Q: What does GGA-PBE give for YRh₂ (#227)?
A: The unit cell volume (Z = 8) is 431.2 Å³ and the volume per atom is 17.97 Å³.